Computed values

tetragonal Hf₈Al (I4/mmm, tetragonal) by r²SCAN → volume 21.5 Å³ per atom
Y3RhAg2 (Cmmm) by r²SCAN → volume 22.5 Å³ per atom